Task: estimate the r2SCAN result for Ti3SnC2 MAX phase [P63/mmc].
Answer: absorption cross section per unit volume of a small sphere in water from 400 to 700 nm 12 μm²/μm³ and absorption cross section per unit volume of a small sphere in water from 700 to 1350 nm 5.4 μm²/μm³

Task: estimate the r²SCAN + spin-orbit coupling result for holes in C$_{14}$H$_{12}$CdN$_8$S$_2$ [P$\bar{1}$] (remark: The holes are so heavy that they may hop rather than move in bands, which the calculation assumes).
Answer: thermoelectric power at 300 K and a carrier density of 1e+18 cm⁻³ 721 μV/K, thermoelectric power at 300 K and a carrier density of 1e+19 cm⁻³ 522 μV/K, thermoelectric power at 300 K and a carrier density of 1e+20 cm⁻³ 323 μV/K and thermoelectric power at 300 K and a carrier density of 1e+21 cm⁻³ 108 μV/K